Simulation summary

PbTi₂O₆ (C2/m), Pb monovacancy, Δμ from equilibrium with the host's decomposition products by r²SCAN with HSE06 band edges (remark: further charges may be stable) => E_form (EF at midgap) 3.07 eV
YAgOTe (P4/nmm), 300 K by r²SCAN => median mean free path of heat carriers 2.6 nm, median heat-carrier speed 2.2 km/s, median τph (heat carriers) 1.1 ps
TiMoGe (Pmm2) by rSCAN => density of states within about 0.2 eV of the Fermi energy 0.480 states/eV per atom
GdUTe₆ (Amm2) by r²SCAN+rVV10 => volume per atom 30 Å3/atom
LiAsSe2 (Cc), Co on Li's site, in the growth that favours it most by r²SCAN with HSE06 band edges (remark: further charges may be stable) => E_form (EF at midgap) 0.68 eV
Ba₃La₂YTe₆ (C2/m) by r²SCAN+rVV10 => volume per atom 37 Å3/atom
Lu₃Zr (Pm-3m) by MACE-MPA-0 (machine-learned potential) => lowest q = 0 optical phonon frequency ν_opt (minus sign if imaginary) 63.87 cm^-1
BP(110) on top of Zr₃N₄(100) by r²SCAN+rVV10 => ideal work of separation (W_sep) 1.44 J m⁻², smallest cross-interface atomic separation 1.53 angstrom, interface dipole Δ 1.35 eV
Cs₂TaVN₄ (F-43m), (110) facet by r²SCAN => surface energy per unit area 1.3 J m⁻²
Pd2CuGe (Fm-3m), on the lattice of Pd2CuSn by HSE => calculated Eg 0.0 eV
Y₂Co₂AlSn₃ (Cm) by r²SCAN => ρλ along the worst axis 43.6 ×10⁻¹⁶ Ω m²
La₃CuAl₂O₉ (P-3m1) by r²SCAN => K0 203 GPa